HSE06 hybrid DFT predicts that triclinic Na$_2$AgPdBr$_6$ (P1, #1) has a calculated spin-resolved band gap (one channel) of 1.27 eV. r2SCAN+U predicts that orthorhombic CsCdMoF$_6$ (Imma, #74) has a zz component of the Mo electric-field-gradient tensor in its principal axis system of 5.85 ×10²¹ V/m², a η of the EFG at Mo of 0.26, a modulus of the molybdenum nuclear quadrupole coupling e²Qq/h of 3.11 MHz and a highest pure quadrupole resonance frequency of molybdenum of 0.922 MHz. HSE06 hybrid DFT predicts that a (1 0 0) slab of monoclinic PrHo$_3$S$_6$ (P2$_1$/m, #11) (outermost layer S, subsurface Ho, from the bulk band edges) (remark: 4f levels left out) has a surface EA of 3.88 eV. r2SCAN+rVV10 gives a self-trapped electron in rhombohedral Ca$_8$AsP$_3$I$_4$ (R$\bar{3}$m, #166) (remark: no self-trapped carrier was found) an energy gain of the trapped state over the delocalized state of 0.00 eV.